1. ordered Zr0.5Ti0.5Mn2 [F-43m]: PBEsol+DMFT electronic heat capacity coefficient γ 23.898 mJ/(mol K²)
2. Y3CoB7 [Cmcm]: r2SCAN energy above hull 44 meV/atom, cohesive energy 6.08 eV/atom, states at Fermi level 0.22 per eV per atom, unenhanced Sommerfeld coefficient 5.7 mJ/(mol K²), density 5.32 g/cm³
3. ordered Ta0.75Nb0.25Cr2 [P3m1]: r2SCAN energy above hull 97 meV/atom, cohesive energy 4.76 eV/atom, states at Fermi level 0.79 per eV per atom, unenhanced Sommerfeld coefficient 5.61 mJ/(mol K²), density 10.62 g/cm³, formation energy with spin-orbit coupling 0.090 eV/atom
4. VAl5 [P6322]: PBEsol lowest optical phonon at the zone centre (negative if imaginary) 149.5 cm⁻¹, mean linear thermal expansion coefficient at 300 K 12.43 10⁻⁶/K, mean Grüneisen parameter at 300 K 1.653, heat capacity at constant pressure at 300 K 137.04 J/(mol K), entropy at 298.15 K 141.30 J/(mol K)
5. Y4RhIn [F-43m]: r2SCAN energy above hull 0.0 meV/atom, cohesive energy 4.66 eV/atom, states at Fermi level 0.54 per eV per atom, unenhanced Sommerfeld coefficient 7.62 mJ/(mol K²), density 5.95 g/cm³
6. Hf2NbMn9 [R-3m]: r2SCAN energy above hull 118 meV/atom, cohesive energy 4.01 eV/atom, states at Fermi level 0.72 per eV per atom, unenhanced Sommerfeld coefficient 20.5 mJ/(mol K²), density 8.59 g/cm³, formation energy with spin-orbit coupling 0.006 eV/atom
7. Ac3SnN [Pm-3m]: r2SCAN+rVV10 energy above hull 0.0 meV/atom, cohesive energy 4.92 eV/atom, states at Fermi level 0.57 per eV per atom, unenhanced Sommerfeld coefficient 6.75 mJ/(mol K²), density 9.07 g/cm³, formation energy with spin-orbit coupling -0.963 eV/atom
8. ZrNb2Ga [Cmcm]: r2SCAN energy above hull 26 meV/atom, cohesive energy 5.71 eV/atom, states at Fermi level 0.86 per eV per atom, unenhanced Sommerfeld coefficient 8.12 mJ/(mol K²), density 7.70 g/cm³
9. copper(II) selenide (CuSe) [I4/m]: PBEsol+DMFT electronic heat capacity coefficient γ 1.506 mJ/(mol K²)
10. Pt2CuSn4 [R-3m]: r2SCAN energy above hull 12 meV/atom, cohesive energy 4.41 eV/atom, states at Fermi level 0.34 per eV per atom, unenhanced Sommerfeld coefficient 5.60 mJ/(mol K²), density 10.55 g/cm³, formation energy with spin-orbit coupling -0.348 eV/atom
11. Ra5AmO6 [C2/m]: r2SCAN energy above hull 41 meV/atom, cohesive energy 4.76 eV/atom, states at Fermi level 0.42 per eV per atom, unenhanced Sommerfeld coefficient 12.0 mJ/(mol K²), density 9.24 g/cm³, formation energy with spin-orbit coupling -2.542 eV/atom
12. NiIrGa [C2/m]: r2SCAN energy above hull 17 meV/atom, cohesive energy 5.18 eV/atom, states at Fermi level 0.45 per eV per atom, unenhanced Sommerfeld coefficient 3.18 mJ/(mol K²), density 13.77 g/cm³, formation energy with spin-orbit coupling -0.297 eV/atom
13. ScPdZn11 [C2/m]: r2SCAN energy above hull 24 meV/atom, cohesive energy 2.11 eV/atom, states at Fermi level 0.36 per eV per atom, unenhanced Sommerfeld coefficient 11.0 mJ/(mol K²), density 7.50 g/cm³
14. HfSnO4 [P2/c]: PBEsol lowest optical phonon at the zone centre (negative if imaginary) 107.0 cm⁻¹, mean linear thermal expansion coefficient at 300 K 1.813 10⁻⁶/K, mean Grüneisen parameter at 300 K 0.403, heat capacity at constant pressure at 300 K 114.36 J/(mol K), entropy at 298.15 K 118.68 J/(mol K)
15. (NF3)(CF4) [R3m]: r2SCAN+rVV10, harmonic (remark: relaxed again to a c axis 13% shorter than its try's) ratio of the lowest phonon gap's upper edge to its lower (1 if there is no gap) by r2SCAN 4.27, zero-point energy by r2SCAN 85.6 meV per atom, vibrational entropy at 298 K by r2SCAN 255.6 J/(mol K)
16. NiCuSb2 [P-3m1], biaxially strained by +2% in the (11-20) plane: PBEsol+DMFT electronic heat capacity coefficient γ 3.880 mJ/(mol K²)
17. amorphous Sb39Se61: r2SCAN+rVV10 (remark: a learned potential made the glass) vibrational entropy at 300 K 5.41 k_B per atom, zero-point energy 21.7 meV/atom
18. WMoSi4 [P4/mmm]: PBEsol+DMFT electronic heat capacity coefficient γ 1.068 mJ/(mol K²)
19. CdZn2Te3 [Cc]: r2SCAN+rVV10 isochoric heat capacity (50 K) 67.8 J/(mol K), isochoric heat capacity (100 K) 114.6 J/(mol K), isochoric heat capacity (200 K) 139.2 J/(mol K), isochoric heat capacity (298 K) 144.6 J/(mol K), isochoric heat capacity (600 K) 148.2 J/(mol K), isochoric heat capacity (1000 K) 149.4 J/(mol K)
20. Y2PtCuAl4 [Amm2]: r2SCAN energy above hull 6 meV/atom, cohesive energy 4.82 eV/atom, states at Fermi level 0.23 per eV per atom, unenhanced Sommerfeld coefficient 4.40 mJ/(mol K²), density 6.11 g/cm³, formation energy with spin-orbit coupling -0.793 eV/atom
21. VZrCN [P4mm], at the lattice parameters of TiZrCN: PBEsol+DMFT electronic heat capacity coefficient γ 12.624 mJ/(mol K²)
22. Y2RhNiAl, (100) slab, approximately 8 Å thick, indexed in the ordered unit cell, with In on the outermost Al sites: PBEsol+DMFT electronic heat capacity coefficient γ 7.915 mJ/(mol K²)
23. ordered TiI2.5Br0.5 [Amm2], biaxially strained by +3% in the (001) plane: PBEsol+DMFT electronic heat capacity coefficient γ 26.764 mJ/(mol K²)
24. La2Pd4Al3Ge [P-4m2]: r2SCAN energy above hull 52 meV/atom, cohesive energy 4.78 eV/atom, states at Fermi level 0.61 per eV per atom, unenhanced Sommerfeld coefficient 14.3 mJ/(mol K²), density 7.24 g/cm³
25. amorphous Hf0.93Pb0.07O1.93: r2SCAN+rVV10 (remark: a learned potential made the glass) vibrational entropy at 300 K 2.55 k_B per atom, zero-point energy 65.8 meV/atom
26. Pt5Al3 [Cmmm]: PBEsol lowest optical phonon at the zone centre (negative if imaginary) 45.17 cm⁻¹, mean linear thermal expansion coefficient at 300 K 10.20 10⁻⁶/K, mean Grüneisen parameter at 300 K 2.567, heat capacity at constant pressure at 300 K 192.24 J/(mol K), entropy at 298.15 K 279.92 J/(mol K)
27. K3Bi2InS6 [P-3m1]: r2SCAN+rVV10, harmonic, at constant volume harmonic heat capacity at 298 K by r2SCAN 283 J/(mol K)
28. PdIn8Sn2 [C2/m]: r2SCAN cohesive energy 2.79 eV/atom, states at Fermi level 0.39 per eV per atom, unenhanced Sommerfeld coefficient 10.1 mJ/(mol K²), density 7.34 g/cm³, formation energy with spin-orbit coupling -0.084 eV/atom
29. Mg4In5Ga [P4/mmm]: r2SCAN energy above hull 42 meV/atom, cohesive energy 2.25 eV/atom, states at Fermi level 0.37 per eV per atom, unenhanced Sommerfeld coefficient 8.8 mJ/(mol K²), density 5.46 g/cm³
30. cadmium silicon phosphide chalcopyrite (CdSiP2): PBEsol mean linear thermal expansion coefficient at 300 K 4.122 10⁻⁶/K, mean Grüneisen parameter at 300 K 0.606, heat capacity at constant pressure at 300 K 85.48 J/(mol K), entropy at 298.15 K 107.68 J/(mol K) [measured: linear thermal expansion coefficient = 11 10⁻⁶/K (along a, 300 to 570 K), standard entropy = 122.2 J/(mol K)]
31. Sr2RhPt3Sn4 [P-4m2]: r2SCAN energy above hull 14 meV/atom, cohesive energy 4.73 eV/atom, states at Fermi level 0.55 per eV per atom, unenhanced Sommerfeld coefficient 12.9 mJ/(mol K²), density 9.73 g/cm³, formation energy with spin-orbit coupling -0.795 eV/atom
32. LiScPdGe [F-43m]: r2SCAN isochoric heat capacity (50 K) 21.6 J/(mol K), isochoric heat capacity (100 K) 52.8 J/(mol K), isochoric heat capacity (200 K) 80.4 J/(mol K), isochoric heat capacity (298 K) 90.0 J/(mol K), isochoric heat capacity (600 K) 97.2 J/(mol K), isochoric heat capacity (1000 K) 98.8 J/(mol K)